DFT results

Within DFT (r2SCAN), AlO<sub>4</sub>Ta [C2/m] is found to have a bulk modulus K of 202 GPa.
Within DFT (r2SCAN), ZrTiN2 [P4/mmm] is found to have a bulk modulus K of 272 GPa.